Computed values

When Ru₂HfSi (Fm3̄m) (evaluated at temperature T = 300 K) is calculated with r2SCAN meta-GGA, the κph is 16 W/(m K), the lattice thermal conductivity κl in the absence of isotopic disorder is 18 W/(m K), the lattice thermal conductivity at a crystallite size of 100 nm is 11 W/(m K), the thermal diffusivity due to phonons is 6.2 mm²/s, the isochoric heat capacity per unit volume is 2.62 MJ/(m³ K) and the anharmonic phonon linewidth as a percentage of phonon frequency (weighted by heat capacity) is 0.56.
When the 237Np Mössbauer spectrum of SrZnNpO₅ (C2/c) is calculated with r2SCAN meta-GGA, the chemical isomer shift of neptunium with respect to NpAl₂ is -62 mm/s.
When Ca₂LaNi₈Pt (R3̄m) is calculated with r2SCAN meta-GGA, the main component Vzz of the EFG tensor at Ca is 0.88 ×10²¹ V/m², the η of the EFG at Ca is 0.00, the absolute value of the nuclear quadrupole coupling constant of calcium is 0.864 MHz, the position of the highest-frequency peak in the calcium NQR spectrum is 0.185 MHz, the main component Vzz of the EFG tensor at La is 9.11 ×10²¹ V/m² and the η of the EFG at La is 0.00.
When P vacancy in GaAl3P4 (P-43m) is calculated with r²SCAN with HSE06 band edges (remark: further charges may be stable), the charge-state transition level (3+/1+) referenced to the VBM is 0.40 eV, the charge-state transition level (3+/1+) under the CBM is 1.91 eV, the charge-state transition level (1+/0) referenced to the VBM is 1.55 eV, the charge-state transition level (1+/0) under the CBM is 0.77 eV, the charge-state transition level (0/1-) referenced to the VBM is 1.62 eV and the charge-state transition level (0/1-) under the CBM is 0.69 eV.
We ran r²SCAN+U on Li₄MnPtO₆ (C2) and found that its hole eff. mass (2° from c) is 2.9 m_0, its hole effective mass along the b axis is 3.2 m_0 and its mh* (2° from a*) is 4.2 m_0.
When BaSrYWO₆ (P1̄) is calculated with r²SCAN+U, the elastic tensor component C24 is -6.0 GPa, the elastic tensor component C25 is 1.3 GPa, the elastic tensor component C26 is 2.1 GPa, the elastic tensor component C34 is -5.7 GPa, the elastic tensor component C35 is 0.3 GPa and the elastic tensor component C36 is -13.7 GPa.
We ran r²SCAN+rVV10 on La₀.₅₇Zr₀.₄₃O₁.₇₁₅ glass (remark: a learned potential made the glass; this method failed its lab check; its conductivities tend to be low) and found that its Allen-Feldman thermal conductivity at 300 K is 0.778 W/(m K) and its thermal diffusivity (300 K) is 0.351 mm²/s.
When YPd₇As₂ (I4/mmm) is calculated with r2SCAN meta-GGA, the B0 is 144 GPa.
We ran r²SCAN+U on Ni₂Co(PO₄)₂ (P2₁) (remark: without LO-TO splitting) and found that its maximum zone-center phonon frequency (no LO-TO splitting) is 1136 1/cm.
When zinc monosulfide (ZnS) (P3m1) is calculated with r2SCAN meta-GGA, the density-of-states mass of conduction electrons is 0.20 m_0, the effective density of states in the conduction band at 300 K is 2.3e+18 per cm³, the energy distance from the lowest conduction band to the next is 0.01 eV, the effective mass of holes is 1.2 m_0, the density of states effective mass of holes is 1.8 m_0 and the effective density of states at the valence band edge at 300 K is 6.1e+19 per cm³. As measured, ZnS (phase not stated) has a hole mass of 0.59 m_e.
When Tl15Sr16AuBr32Cl16 (P1) is calculated with HSE06 hybrid DFT, the calculated electronic band gap is 4.37 eV.
When Y4Ga3Sn (Pmm2) is calculated with r2SCAN meta-GGA, the total spin moment (SOC included) is 1.22 μB per formula unit.
When the (111) surface of Sr2CrReO6 (Fm-3m) (ending in half a plane of Cr over SrO3) is calculated with r2SCAN meta-GGA, the isotropic surface stress f (tensile positive) is -1.3 N/m.
We ran r2SCAN meta-GGA on CeCo₃B₂ (P6/mmm) and found that its spin magnetic moment μS on the cerium atom is 0.54 Bohr magnetons and its spin magnetic moment μS on the cobalt atom is 0.73 Bohr magnetons.
We ran HSE06+SOC on holes in Zn₂PtO₄ (P4₃22) and found that its thermoelectric power at 900 K and a carrier density of 1e+18 cm⁻³ is 812 uV/K, its thermoelectric power at 900 K and a carrier density of 1e+19 cm⁻³ is 614 uV/K, its thermoelectric power at 900 K and a carrier density of 1e+20 cm⁻³ is 416 uV/K and its thermoelectric power at 900 K and a carrier density of 1e+21 cm⁻³ is 220 uV/K.
We ran SevenNet-l3i5 (machine-learned potential) on YMoSn (P4/nmm) (remark: doubtful: it relaxed to a cell whose proportions differ from the given one's by over 8%) and found that its E_form is -0.22 eV/atom.